First-principles data

crystal & symmetry & case & theory & result \\
\hline
platinum tin telluride (Pt$_{2}$SnTe$_{3}$) & P$\bar{3}$m1 & - & r²SCAN+rVV10 & principal component of the electric field gradient at the tellurium site 5.95 ×10²¹ V/m²; Te-site field-gradient asymmetry parameter 0.84 \\
vanadium nickel telluride (VNi$_{2}$Te$_{3}$) & P2$_{1}$/m & neutral vanadium self-interstitial, 24-atom host supercell, chemical potentials taken from the elemental phases & rVV10 & defect formation energy 0.2 eV \\